When Sn2LaNaO6 in I-42m, no. 121 is calculated with r²SCAN, the unit cell volume is 257.8 Å³, the number of atoms in the cell is 20 and the volume per atom is 12.89 Å³.
When RbNiWCl6 in P312 is calculated with r2SCAN+U+rVV10, the unit cell volume (9 atoms) is 251.7 Å³.
When Be3ZnO4 in Pmn21, no. 31 is calculated with HSE, the unit cell volume is 126.4 Å³ and the number of formula units Z is 2.
We ran HSE on Al2GaBSb4 in Pm, no. 6 and found that its unit cell volume is 208.4 Å³ and its number of formula units Z is 1.
We ran r2SCAN+rVV10 on BaCeAuSe3 in Cmcm and found that its unit cell volume is 667.4 Å³ and its number of formula units Z is 4.
When InMg2Li2 in P4/mbm, no. 127 is calculated with r²SCAN, the unit cell volume (10 atoms) is 199.6 Å³.
When NbNaSe2 in P63/mmc, no. 194 is calculated with GGA-PBEsol, the unit cell volume is 159.7 Å³ and the number of atoms in the cell is 8.
We ran r2SCAN+rVV10 on La2Bi12O26Te5Se2 in Fmm2, no. 42 and found that its unit cell volume (Z = 4) is 3241 Å³.